Simulation summary

Task: estimate the r2SCAN result for V3W3Si2 (space group R32, #155).
Answer: real part of the dielectric constant at a wavelength of 633 nm 8.0 and ε_2 at 633 nm 34

Q: What does r2SCAN give for Ti2Ni2Cu2GaAl (space group P-4m2, #115)?
A: The absorptive part of the interband relative permittivity at 0.5 eV is 10, the absorptive part of the interband relative permittivity at 0.75 eV is 41, the absorptive part of the interband relative permittivity at 1 eV is 46, the absorptive part of the interband relative permittivity at 1.25 eV is 31, the absorptive part of the interband relative permittivity at 1.5 eV is 20 and the absorptive part of the interband relative permittivity at 2 eV is 13.

Task: estimate the PET-OMAD-S (machine-learned potential) result for Sr2ZnSi (space group Amm2, #38).
Answer: mean atomic volume 28.5 Å³ per atom

Q: What does r²SCAN+rVV10 give for K4ScNp3S8 (space group R-3m, #166)?
A: The nearest-neighbour Sc–S distance is 2.67 Å, the nearest-neighbour Np–S distance is 2.80 Å and the nearest-neighbour K–S distance is 3.15 Å.

Task: estimate the r2SCAN result for Y2Au3Si (space group Fmmm, #69).
Answer: unscreened Drude plasma energy 3.84 eV, minimum Drude plasma frequency over polarization directions 3.07 eV, energy of the lowest-lying plasmon 12.90 eV, Q_LSP (−ε′/ε″) at 633 nm 0.51, solar absorptance of an opaque sample 40 % and T_vis of a 10 nm film 41 %

Q: What does r²SCAN+rVV10 give for La2PS (space group R-3m, #166)?
A: The net magnetic moment μ is 0.00 Bohr magnetons per atom.

Task: estimate the r2SCAN result for RuBiAs (space group P21/c, #14).
Answer: elastic shear modulus 42.2 GPa, Young's modulus E 112 GPa, lateral contraction ratio ν 0.33, mass per unit volume 10 g/cm^3, bulk modulus (K) 110 GPa and universal elastic anisotropy (A_U) 0.98

Q: What does Boltzmann equation in r²SCAN, with Ca's mass set to 24.3 give for Ca2OSe (space group Pmmn) (temperature: 300, mass of: Ca, mass: 24.3)?
A: The relative coherence contribution to the lattice thermal conductivity at 300 K (BTE, r2SCAN, one element's mass changed) is 3.49 %, the four-phonon scattering fraction for heat-carrying modes at 300 K from the Boltzmann transport equation with r2SCAN and an altered atomic mass for one element is 8.1 %, the phonon MFP at 50% κ_L accumulation at 300 K from the r2SCAN BTE with the atomic mass of one element modified is 15.2 nm, the κ_L along a at 300 K (BTE, r2SCAN, one element's mass modified) is 6.01 W m-1 K-1, the b-axis lattice thermal conductivity at 300 K (BTE, r2SCAN) with the atomic mass of one element changed is 9.90 W m-1 K-1 and the phonon thermal conductivity in the c direction at 300 K from the BTE with r2SCAN force constants and one element assigned a different mass is 4.54 W m-1 K-1.

Task: estimate the TASK result for BaSrZrS4 (space group I4mm, #107).
Answer: computed min. direct gap 1.453 eV

Task: estimate the r²SCAN+U result for YPu3O8 (space group R-3m, #166).
Answer: nearest-neighbour Pu–O distance 2.16 Å and nearest-neighbour Y–O distance 2.37 Å

Task: estimate the r²SCAN+rVV10 result for C22H12MnO8 (space group P-1, #2).
Answer: energy above the convex hull 188 meV per atom, E_coh per atom 5.62 eV per atom and mass per unit volume 1.85 g/cm^3

Q: What does r2SCAN give for Pt6Cu2In (space group P42/mnm, #136)?
A: The unscreened Drude plasma energy is 3.80 eV, the minimum Drude plasma frequency over polarization directions is 3.74 eV, the Q_LSP (−ε′/ε″) at 633 nm is 0.57, the solar absorptance of an opaque sample is 30 %, the T_vis of a 10 nm film is 20 % and the width of the hyperbolic region is 0.00 eV.